| Crystal | Space group | System | Functional | Result |
|---|---|---|---|---|
| Pt3Ir3V2 | P-6m2, hexagonal | - | DFT (r2SCAN) | DOS at the Fermi level (SOC included) 0.73 per eV per atom; E_coh with spin-orbit coupling 5.94 eV/atom |
| NiSrBN | P4/nmm, tetragonal | - | DFT (r2SCAN) | bulk elastic modulus 115 GPa |
| Cu3ZnGe | P-1 | - | DFT (r2SCAN) | volume 13.3 Å^3/atom |
| Pnma Ca2Ge (001) on a Pnma TlAgTe (100) substrate | - | - | r2SCAN+rVV10 | work of separation W_sep 1.30 J/m^2; smallest cross-interface atomic separation 2.68 Å; interfacial dipole energy -0.688 eV |
| TcCs6P4 | P63mc, hexagonal | - | r2SCAN+rVV10 | total magnetic moment per atom 0.00 μ_B/atom |
| orthorhombic perovskite lanthanum scandate(100) surface | - | - | DFT (r2SCAN) | surface energy 1.24 J/m^2 |
| K3O4Cl | I4/mmm | - | hybrid DFT (HSE06) | N(E) within ~0.2 eV of EF 1.154 states/eV per atom |
| Si2B3O6N | R32, rhombohedral | - | DFT (r2SCAN) | volume 11.2 Å^3/atom |
| Zr2CrLaN4 | Cmcm, orthorhombic | - | DFT (r2SCAN) | main component Vzz of the EFG tensor at La -10.5 ×10²¹ V/m²; EFG asymmetry parameter η at the La site 0.42; magnitude of CQ(La) 52.5 MHz; max. NQR freq. (La) 11.1 MHz; main component Vzz of the EFG tensor at Cr -2.11 ×10²¹ V/m²; EFG asymmetry parameter η at the Cr site 0.91 |
| ZnHgSe2 | Pna21, orthorhombic | T = 300 K | r2SCAN+rVV10 | third- to second-order force ratio F3/F2 in percent at classical thermal displacements 25; 4ph percentage of the scattering rate of heat-carrying modes 28; percentage contribution of tunneling to thermal conductivity 15 |
| EuBe2P2 | P-3m1 | - | DFT (r2SCAN) | perceptual lightness L* 65; CIELAB a* (+ red, − green) -5; colour coordinate b* 4; C*ab 6 |
| FeYBaO4 | Pnma, orthorhombic | - | r2SCAN+U | calculated lowest direct bandgap 2.67 eV |